DFT results

Crystal & Space group & System & Theory & Remark & Result & lab value \\
\hline
NbHfC₂ & No. 141 & in the unit cell of HfZrC₂ & DFT-LDA & - & calculated bandgap 0.00 eV & - \\
CaPd2Ga & Fm-3m & - & DFT (PBEsol) & - & E_f -0.60 eV/atom & - \\
cubic HgTe & No. 216 & - & DFT (PBEsol) & - & B0 43 GPa & bulk modulus 45.5 GPa \\
CsAu4Sn4 & P3m1 & - & DFT (PBE) & - & E_f -0.18 eV/atom & - \\
Sn₂SrAs₂ & No. 186 & - & r2SCAN+rVV10 & - & total magnetic moment per atom 0.00 μB per atom & - \\
Ge₂SiC & No. 115 & -3% (001) biaxial strain & DFT (PBEsol) & - & elastic tensor component C33 232.4 GPa; elastic tensor component C44 92.94 GPa; E_strain 20.30 meV atom⁻¹; average in-plane normal stress (+ tensile, − compressive) -6.797 GPa; ν_VRH 0.274; polycrystalline longitudinal elastic wave velocity vl 6.728 km/s & - \\
Ti₂HfN₃ & No. 139 & - & LAK & doubtful: it includes the strain energy of another functional's geometry & E_f -1.80 eV/atom & - \\
ZnCd₂Se₃ & No. 119 & - & DFT (PBEsol) & without LO-TO splitting & highest-frequency Γ mode without LO–TO splitting 205 cm-1 & - \\